compound, space group, system, functional, result
CuCo4S8, F-43m, -, DFT-r2SCAN, Cu 3d orbital occupancy per atom 9.5; Cu 3d-band center vs. EF (occupied states) -2.98 eV; Co 3d orbital occupancy per atom 7.6; Co 3d-band center vs. EF (occupied states) -1.88 eV; S 3p orbital occupancy per atom 4.5; S 3p-band center vs. EF (occupied states) -3.73 eV
samarium cobalt aluminum sulfide Sm3CoAlS7, P6_3, -, DFT-r2SCAN, mean Sm Bader volume 17.5 Å^3; mean Co Bader volume 10.7 Å^3; mean Al Bader volume 4.9 Å^3; mean S Bader volume 26.7 Å^3
Ba8In8O19, Cm, -, DFT-r2SCAN, electron effective mass m* 0.55 m_e
Cu2P7, C2/m, "Cu vacancy, site 4i at 0.38 0 0.21, in the growth that favours it most", r²SCAN with HSE06 band edges, defect formation energy of the 0 charge state for EF at the valence band edge 1.05 eV; defect formation energy of the -1 charge state for EF at the valence band edge 1.09 eV
CsVF4, P2/c, -, r²SCAN+U shifted to the HSE06 gap, zero-frequency electronic refractive index 1.54; high-frequency dielectric constant 2.38; real refractive index (589 nm) 1.56; optical birefringence (λ → ∞) 0.047; birefringence value (Δn) at λ = 589 nm 0.049; Abbe no. 64
magnesium cobalt rhodium nitride MgCoRh2N, P4/mmm, -, DFT-r2SCAN, Co 3d orbital occupancy per atom 7.7; Co 3d-band center vs. EF (occupied states) -2.64 eV; Rh 4d orbital occupancy per atom 8.3; Rh 4d-band center vs. EF (occupied states) -2.77 eV; N 2p orbital occupancy per atom 4.1; N 2p-band center vs. EF (occupied states) -7.07 eV
magnesium cadmium zinc selenide MgCdZn2Se4, I-42m, -, DFT-PBEsol, Debye temperature from elastic wave velocities 233.8 K
CoAl3 intermetallic, P4/mmm, -, HISS, wavenumber of the lowest-lying optical phonon at the Brillouin zone centre (negative if imaginary) 89.43 cm^-1
niobium vanadium sulfide Nb3VS8, P-6m2, -, DFT-PBEsol, magnetic moment per atom 0.07 μB/atom
Y2O2Te (yttrium oxytelluride), I4/mmm, at 5 GPa, DFT-r2SCAN, "wavenumber of the lowest-lying optical phonon at the Brillouin zone centre (negative if imaginary) 86.50 cm^-1; Tr(κL)/3 at room temperature 9.405 W/m·K; κL perpendicular to c at room temperature 11.64 W/m·K; isotopically pure lattice thermal conductivity κ_pure at room temperature, averaged over x, y and z 9.566 W/m·K"
stannite CZTSe, -, Al incorporated on the Zn sublattice (Al_Zn), DFT-HSE06, trap level Et − Ev (+1/0) 0.60 eV; donor ionization energy (+1/0) 0.01 eV
La3CuGeS7, P6_3, electrons in the conduction band, r²SCAN with spin–orbit coupling, S at carrier concentration 1e+18 cm⁻³ and T = 900 K -708 uV/K; S at carrier concentration 1e+19 cm⁻³ and T = 900 K -510 uV/K; S at carrier concentration 1e+20 cm⁻³ and T = 900 K -313 uV/K; S at carrier concentration 1e+21 cm⁻³ and T = 900 K -120 uV/K
Fe6RhIr, P4/mmm, -, r²SCAN with spin–orbit coupling, spin contribution to the magnetization 2.20 T
Mg2ZrIn, P4/mmm, -, SOGGA11, bulk modulus B0 57 GPa
lanthanum nickel platinum antimonide La2Ni3PtSb4, P-4m2, -, DFT-r2SCAN, absorptive part of the interband relative permittivity at 3 eV 12; absorptive part of the interband relative permittivity at 5 eV 8.3
BaAu2Zn2 intermetallic, I4/mmm, -, SOGGA, wavenumber of the lowest-lying optical phonon at the Brillouin zone centre (negative if imaginary) 51.79 cm^-1